Calculated properties

When HfTi2Ni4Sb4 in I-42m (temp. 600 K) is calculated with DFT (r2SCAN), the κ_L,a is 4.3 W/mK, the lattice thermal conductivity along the b axis is 4.3 W/mK and the c-axis lattice thermal conductivity is 4.3 W/mK.